{"compound": "Cu4Ge", "space_group": "I4/m, tetragonal", "method": "r2SCAN", "magnetic moment per formula unit [μB]": 0.00}
{"compound": "Fe4PbAs", "space_group": "P4mm, tetragonal", "method": "rSCAN", "remark": "another spin order may be lower", "magnetic moment per formula unit [μB]": 10.55}
{"compound": "RbCuMnS2", "space_group": "I-4m2", "method": "PBEsol", "remark": "other calculations of this phase find no net moment", "magnetic moment per formula unit [μB]": 5.0}
{"compound": "KP7", "space_group": "P21/m, monoclinic", "method": "r2SCAN+rVV10", "magnetic moment per formula unit [μB]": 0.00}
{"compound": "CsSnBSe3", "space_group": "Cc, monoclinic", "method": "r2SCAN+rVV10", "magnetic moment per formula unit [μB]": 0.00}
{"compound": "Li2CuS2", "space_group": "P-4m2, tetragonal", "method": "r2SCAN", "magnetic moment per formula unit [μB]": 0.00}
{"compound": "TiWAl10", "space_group": "P312", "method": "PBEsol", "remark": "another spin order may be lower", "magnetic moment per formula unit [μB]": 0.50}
{"compound": "Mo2Cu3Ga8", "space_group": "I-43d, cubic", "method": "r2SCAN", "magnetic moment per formula unit [μB]": 0.00}
{"compound": "SrFeGaO4", "space_group": "Pnma, orthorhombic", "method": "r2SCAN", "magnetic moment per formula unit [μB]": 0.00}
{"compound": "Ba7RhTa16O48", "space_group": "P-31m, trigonal", "method": "r2SCANh", "remark": "the magnetic order is undecided", "magnetic moment per formula unit [μB]": 3.00}
{"compound": "InBF4", "space_group": "F-43m", "method": "HSE06", "magnetic moment per formula unit [μB]": 0.00}
{"compound": "Mn2ZrPbO6", "space_group": "R3, rhombohedral", "method": "PBEsol", "remark": "another spin order may be lower", "magnetic moment per formula unit [μB]": 2.0}